Calculated properties

We ran r²SCAN on the Cu-Au-Li compound Cu3AuLi16 [I4/m] and found that its cell volume V (40 atoms) is 638.2 Å³.

We ran HSE on the barium indium oxide Ba3InO [Pm-3m] and found that its unit cell volume (5 atoms) is 166.6 Å³ and its volume per atom is 33.32 Å³.

When Sr2STe [P4/mmm] is calculated with HSE, the unit-cell volume (4 atoms) is 131.5 Å³.

When TiGeSi [C2/c] is calculated with GGA-PBE, the conventional cell volume (12 atoms) is 181.9 Å³ and the volume per atom is 15.16 Å³.

We ran GGA-PBE on the W-Mo-Al compound WMoAl4 [F222] and found that its cell volume V is 370.6 Å³ and its number of formula units Z is 4.

We ran GGA-PBE on the magnesium cobalt titanium oxide MgCoTi2O6 [R3] and found that its cell volume V (hexagonal axes) is 313.8 Å³ and its number of formula units Z is 3.

We ran MACE-MPA-0 (machine-learned potential) on the W-Mn-Al compound WMn2Al [P4/mmm] and found that its volume of the unit cell is 51.75 Å³ and its number of atoms in the cell is 4.

We ran AM05 on the rubidium potassium silver oxide Rb3K3Ag2O2 [P-4m2] and found that its unit-cell volume (10 atoms) is 324.4 Å³ and its volume per atom is 32.44 Å³.

When krypton [R-3m] is calculated with r2SCAN+D3(BJ), the conventional cell volume (hexagonal axes) is 402.6 Å³, the number of atoms in the cell is 9 and the volume per atom is 44.73 Å³.

We ran r²SCAN on the tungsten molybdenum carbide WMoC [Pca21] and found that its cell volume (Z = 4) is 149.6 Å³ and its volume per atom is 12.47 Å³.

When Sc3Co2Zn [P4/mmm] is calculated with MACE-MPA-0 (machine-learned potential), the cell volume is 99.20 Å³ and the number of atoms in the cell is 6.

When ZrMoO5 [P-1] is calculated with r2SCAN+rVV10, the unit cell volume (70 atoms) is 856.1 Å³.

We ran r²SCAN on the Ta-Nb-Mo compound Ta2NbMo5 [I4/mmm] and found that its unit cell volume (16 atoms) is 262.2 Å³.

When the Mn-Co-Pt compound Mn3Co4Pt [Amm2] is calculated with r²SCAN, the cell volume V (16 atoms) is 201.1 Å³.

We ran MACE-MPA-0 (machine-learned potential) on hexagonal dysprosium oxide and found that its unit cell volume (5 atoms) is 68.44 Å³ and its volume per atom is 13.69 Å³.

We ran HSE on ordered Mg0.6Hg0.4O [C2/m] and found that its unit cell volume is 228.6 Å³ and its number of atoms in the cell is 20.